{"formula": "Ti2CCl2/GeSe monolayer contact", "xc": "r2SCAN+rVV10 with HSE06 band edges", "remark": "this method failed a lab check: a barrier's change between two contacts, against spectra", "electron barrier [eV]": 1.38, "hole barrier [eV]": 0.493}
{"formula": "Ta2N(10-10) on Zn3P2(001)", "xc": "r2SCAN+rVV10 with HSE06 band edges", "remark": "this method failed a lab check: a barrier's change between two metals on one substrate", "electron barrier [eV]": 0.79, "hole barrier [eV]": 0.38}
{"formula": "Hf3Rh5/AlP(001)", "xc": "r2SCAN with HSE06 band edges", "remark": "this method failed its lab check", "electron barrier [eV]": 0.71, "hole barrier [eV]": 1.55}
{"formula": "CuZn(110) in contact with BeAl2O4(100)", "xc": "r2SCAN+rVV10 with HSE06 band edges", "electron barrier [eV]": 4.39}
{"formula": "PtCoO2(0001) on NaAlF4(010)", "xc": "r2SCAN+rVV10 with HSE06 band edges", "remark": "this method failed a lab check: a barrier's change between two metals on one substrate", "electron barrier [eV]": 2.45, "hole barrier [eV]": 6.84}
{"formula": "Nb3Au(100) on MgS(100)", "xc": "r2SCAN+rVV10 with HSE06 band edges", "remark": "this method failed a lab check: a barrier's change between two metals on one substrate", "electron barrier [eV]": 0.567, "hole barrier [eV]": 3.27}
{"formula": "ScPt3/AlN(000-1)", "xc": "r2SCAN with HSE06 band edges", "remark": "this method failed its lab check", "electron barrier [eV]": 2.47, "hole barrier [eV]": 3.14}
{"formula": "TaN(10-10) [P-6m2] on monoclinic HfO2(11-1)", "xc": "r2SCAN+rVV10 with HSE06 band edges", "remark": "this method failed a lab check: a barrier's change between two metals on one substrate", "electron barrier [eV]": 2.99, "hole barrier [eV]": 2.67}
{"formula": "Be(10-11) on TaBO4(100)", "xc": "r2SCAN+rVV10 with HSE06 band edges", "remark": "this method failed a lab check: a barrier's change between two metals on one substrate", "electron barrier [eV]": 1.00, "hole barrier [eV]": 4.29}
{"formula": "O as an interstitial at the interface of NiSi(010) on Si(001)", "case": "1.69×10¹⁴ per cm²", "xc": "DFT-r2SCAN", "remark": "another sort of site lies lower; an idealized interface; this method failed its lab check", "electron barrier [eV]": 0.48, "hole barrier [eV]": 0.30}
{"formula": "Al(100) on LaOCl(001), fit 2", "xc": "r2SCAN+rVV10 with HSE06 band edges", "remark": "this method failed a lab check: a barrier's change between two metals on one substrate", "electron barrier [eV]": 1.71, "hole barrier [eV]": 3.89}
{"formula": "RuAl(100) on InSb(100)", "xc": "r2SCAN+rVV10 with HSE06 band edges", "remark": "this method failed a lab check: a barrier's change between two metals on one substrate", "electron barrier [eV]": -0.30, "hole barrier [eV]": 0.38}
{"formula": "YSe(100) on Th2N2Te(102)", "xc": "r2SCAN+rVV10 with HSE06 band edges", "remark": "this method failed a lab check: a barrier's change between two metals on one substrate", "electron barrier [eV]": 0.435, "hole barrier [eV]": 1.61}
{"formula": "Cu2SnTe3(010) on AgInS2(101)", "xc": "r2SCAN+rVV10 with HSE06 band edges", "remark": "this method failed a lab check: a barrier's change between two metals on one substrate", "electron barrier [eV]": 0.0297, "hole barrier [eV]": 1.42}
{"formula": "ScRh on Si(110)", "xc": "r2SCAN with HSE06 band edges", "remark": "this method failed its lab check", "electron barrier [eV]": 0.24, "hole barrier [eV]": 0.87}
{"formula": "Ti(0001) in contact with NaF(001)", "xc": "r2SCAN+rVV10 with HSE06 band edges", "electron barrier [eV]": 1.70}
{"formula": "GaN covered by a-Zr0.6Ca0.4O1.6", "xc": "r2SCAN with hybrid band edges", "remark": "a learned potential made the glass; this method failed a lab check: barrier for electrons", "electron barrier [eV]": 1.489}
{"formula": "Cr5B3(001) on BaI2(100)", "xc": "r2SCAN+rVV10 with HSE06 band edges", "remark": "this method failed a lab check: a barrier's change between two metals on one substrate", "electron barrier [eV]": 1.20, "hole barrier [eV]": 2.70}
{"formula": "InP covered by a-Ti0.7Hf0.3O2", "xc": "r2SCAN with hybrid band edges", "remark": "a learned potential made the glass; this method failed its lab check", "electron barrier [eV]": 1.465, "hole barrier [eV]": 2.123}
{"formula": "Cr(100) on MnO2(100)", "xc": "r2SCAN+rVV10 with HSE06 band edges", "remark": "this method failed a lab check: a barrier's change between two metals on one substrate", "electron barrier [eV]": 0.02, "hole barrier [eV]": 1.76}
{"formula": "GaN covered by a-Ba0.9Mg0.1O", "xc": "r2SCAN with hybrid band edges", "remark": "a learned potential made the glass; this method failed a lab check: barrier for electrons", "electron barrier [eV]": 0.96}
{"formula": "Ta2GaC(0001) on cubic BN(110)", "xc": "r2SCAN+rVV10 with HSE06 band edges", "remark": "this method failed a lab check: a barrier's change between two metals on one substrate", "electron barrier [eV]": 3.20, "hole barrier [eV]": 2.59}
{"formula": "Ti2Ga on c-BN(110)", "xc": "r2SCAN with HSE06 band edges", "remark": "this method failed its lab check", "electron barrier [eV]": 3.28, "hole barrier [eV]": 2.51}
{"formula": "NdGa2(0001) on InSe(0001) [P-6m2]", "xc": "r2SCAN+rVV10 with HSE06 band edges", "remark": "this method failed a lab check: a barrier's change between two metals on one substrate; 4f levels left out", "electron barrier [eV]": 0.60, "hole barrier [eV]": 0.50}